formula & symmetry & theory & result \\
\hline
trigonal Rb$_{3}$Li$_{2}$ScF$_{9}$ & P-3m1 & HSE06 & calculated single-spin-channel band gap 9.49 eV \\
monoclinic SrGa$_{2}$PaI$_{8}$ & P2/m & r²SCAN+rVV10 & total magnetic moment per atom 0.08 Bohr magnetons per atom \\
rhombohedral CdGaSbTe & R3m & AMSET without the carriers' screening of phonons (r²SCAN's bands fitted to HSE06's, with spin-orbit coupling) & AMSET-calculated hole mobility μ$_{h}$ at 600 K 128 cm²/Vs; AMSET power factor S²σ at optimal hole doping at 600 K 21.5 μW/(cm K²); p-type Seebeck coefficient S (10¹⁹ cm⁻³, 600 K, AMSET) 290 uV/K; dimensionless figure of merit at 600 K, optimized over hole concentration, for an assumed phonon thermal conductivity 0.64; hole mobility μ$_{h}$ at 600 K along the second-highest-mobility axis (AMSET) 165 cm²/Vs; polar optical phonon scattering rate of holes in the pure crystal at 600 K 36.0 per ps \\
CaMgRh2C2 & Fmmm & AM05 & N(E) within ~0.4 eV of E$_{F}$ 0.394 states/eV per atom \\
monoclinic Fe$_{5}$Co$_{2}$Ni$_{3}$ & C2/m & r²SCAN & electronic density of states at the Fermi level N(E$_{F}$) 0.58 per eV per atom \\
hexagonal Nb$_{2}$FeNi$_{3}$ & P6$_{3}$/mmc & r²SCAN + spin-orbit coupling & total spin magnetisation (μ₀M_spin) 0.61 T \\
monoclinic ZnSnSSe & Cm & PBEsol & v$_{t}$ (polycrystal) 1.068 km s⁻¹; Debye temperature (elastic) 120.2 K \\
monoclinic NbMoRu$_{2}$Co$_{2}$ & Cm & PBEsol & V/N 13.1 Å³/atom \\